First-principles data

SrPbTe2 (strontium lead telluride) [P4/mmm] | WC (remark: doubtful: it includes the strain energy of another functional's geometry) | formation energy referenced to the Fm-3m phases of SrTe and PbTe: 15.49 meV per atom